First-principles data

| Compound | Symmetry | Case | Theory | Remark | Result |
|---|---|---|---|---|---|
| In6ZnAu10 | C2/m | - | r²SCAN | - | mean Bader basin volume (Au) 22.6 Å³; mean Bader basin volume (Zn) 14.9 Å³; mean Bader basin volume (In) 17.5 Å³ |
| InCr6Si | Pm-3 | - | GGA-PBEsol | - | density of states within about 0.4 eV of the Fermi level 0.730 states/eV per atom |
| Au3V | P4/mmm | - | r²SCAN | - | nearest neighbours (V–Au) 2.77 Å; nearest neighbours (Au–Au) 2.90 Å |
| Zn2HgBeS4 | R3m | -1.5% axial strain in the [1-100] direction | GGA-PBEsol | doubtful | mean electronic relative permittivity 6.841; long-wavelength refractive index (mean over directions) 2.616 |